First-principles data

HgCd₂O₃ [R3̄m, no. 166], holes / r²SCAN with spin–orbit coupling (remark: The undoped crystal's own electrons and holes change the coefficient by 10 μV/K or more up to 10¹⁹ per cm³ at 600 K and up to 10²⁰ at 900 K, and the second set's often at heavier doping and lower temperature too. Those values, of which some even have their sign reversed, hang on the gap, and on giving electrons and holes the same relaxation time. r2SCAN usually makes a gap too narrow. HSE06 gives these bands a gap of 1.35 eV) / S at carrier concentration 1e+18 cm⁻³ and T = 300 K: 723 μV/K / S at carrier concentration 1e+19 cm⁻³ and T = 300 K: 525 μV/K / S at carrier concentration 1e+20 cm⁻³ and T = 300 K: 329 μV/K / S at carrier concentration 1e+21 cm⁻³ and T = 300 K: 146 μV/K
BaMg₂Ti₂O₇ [Imm2, no. 44], holes / HSE06 with spin–orbit coupling / S at carrier concentration 1e+18 cm⁻³ and T = 300 K: 653 μV/K / S at carrier concentration 1e+19 cm⁻³ and T = 300 K: 455 μV/K / S at carrier concentration 1e+20 cm⁻³ and T = 300 K: 259 μV/K / S at carrier concentration 1e+21 cm⁻³ and T = 300 K: 81 μV/K
Ti(CO₃)₂ [P2₁/c, no. 14], electrons / HSE06 with spin–orbit coupling / S at carrier concentration 1e+18 cm⁻³ and T = 300 K: -487 μV/K / S at carrier concentration 1e+19 cm⁻³ and T = 300 K: -292 μV/K / S at carrier concentration 1e+20 cm⁻³ and T = 300 K: -119 μV/K
Y₂GeNbN₅ [Cmc2₁, no. 36], holes / HSE06 with spin–orbit coupling / S at carrier concentration 1e+18 cm⁻³ and T = 300 K: 474 μV/K / S at carrier concentration 1e+19 cm⁻³ and T = 300 K: 280 μV/K / S at carrier concentration 1e+20 cm⁻³ and T = 300 K: 115 μV/K / S at carrier concentration 1e+21 cm⁻³ and T = 300 K: 48 μV/K
BaNiF₆ [R3̄m, no. 166], holes / r²SCAN+U with spin–orbit coupling / S at carrier concentration 1e+18 cm⁻³ and T = 300 K: 679 μV/K / S at carrier concentration 1e+19 cm⁻³ and T = 300 K: 481 μV/K / S at carrier concentration 1e+20 cm⁻³ and T = 300 K: 287 μV/K / S at carrier concentration 1e+21 cm⁻³ and T = 300 K: 127 μV/K
Cd₅OS₄ [I4̄m2, no. 119], holes / r²SCAN with spin–orbit coupling (remark: The undoped crystal's own electrons and holes change the coefficient by 10 μV/K or more up to 10¹⁸ per cm³ at 900 K, and the second set's often at heavier doping and lower temperature too. Those values hang on the gap, and on giving electrons and holes the same relaxation time. r2SCAN usually makes a gap too narrow) / S at carrier concentration 1e+18 cm⁻³ and T = 300 K: 639 μV/K / S at carrier concentration 1e+19 cm⁻³ and T = 300 K: 441 μV/K / S at carrier concentration 1e+20 cm⁻³ and T = 300 K: 246 μV/K / S at carrier concentration 1e+21 cm⁻³ and T = 300 K: 74 μV/K
Ag₂Ta₄O₁₁ [R3̄c, no. 167], holes / r²SCAN with spin–orbit coupling (remark: The holes are so heavy that they may hop rather than move in bands, which the calculation assumes) / S at carrier concentration 1e+18 cm⁻³ and T = 300 K: 730 μV/K / S at carrier concentration 1e+19 cm⁻³ and T = 300 K: 531 μV/K / S at carrier concentration 1e+20 cm⁻³ and T = 300 K: 334 μV/K / S at carrier concentration 1e+21 cm⁻³ and T = 300 K: 143 μV/K
TeSe₅ [C2, no. 5], holes / HSE06 with spin–orbit coupling / S at carrier concentration 1e+18 cm⁻³ and T = 300 K: 579 μV/K / S at carrier concentration 1e+19 cm⁻³ and T = 300 K: 384 μV/K / S at carrier concentration 1e+20 cm⁻³ and T = 300 K: 205 μV/K / S at carrier concentration 1e+21 cm⁻³ and T = 300 K: 50 μV/K
YAg₂ScO₄ [P3̄m1, no. 164], holes / HSE06 with spin–orbit coupling / S at carrier concentration 1e+18 cm⁻³ and T = 300 K: 769 μV/K / S at carrier concentration 1e+19 cm⁻³ and T = 300 K: 571 μV/K / S at carrier concentration 1e+20 cm⁻³ and T = 300 K: 373 μV/K / S at carrier concentration 1e+21 cm⁻³ and T = 300 K: 181 μV/K
defect chalcopyrite CdAl₂S₄, electrons / HSE06 with spin–orbit coupling / S at carrier concentration 1e+18 cm⁻³ and T = 300 K: -331 μV/K / S at carrier concentration 1e+19 cm⁻³ and T = 300 K: -150 μV/K / S at carrier concentration 1e+20 cm⁻³ and T = 300 K: -41 μV/K
Bi₄Te₃S₃ [R3m, no. 160], electrons / r²SCAN with spin–orbit coupling (remark: The undoped crystal's own electrons and holes change the coefficient by 10 μV/K or more up to 10¹⁹ per cm³ at 300 K, up to 10²⁰ at 600 K and up to 10²⁰ at 900 K, and the second set's often at heavier doping and lower temperature too. Those values, of which some even have their sign reversed, hang on the gap, and on giving electrons and holes the same relaxation time. r2SCAN usually makes a gap too narrow. HSE06 gives these bands a gap of 0.03 eV) / S at carrier concentration 1e+19 cm⁻³ and T = 300 K: -80 μV/K / S at carrier concentration 1e+20 cm⁻³ and T = 300 K: -50 μV/K
cotunnite HfO2 [Pnma], holes / r²SCAN with spin–orbit coupling / S at carrier concentration 1e+18 cm⁻³ and T = 300 K: 612 μV/K / S at carrier concentration 1e+19 cm⁻³ and T = 300 K: 418 μV/K / S at carrier concentration 1e+20 cm⁻³ and T = 300 K: 247 μV/K / S at carrier concentration 1e+21 cm⁻³ and T = 300 K: 132 μV/K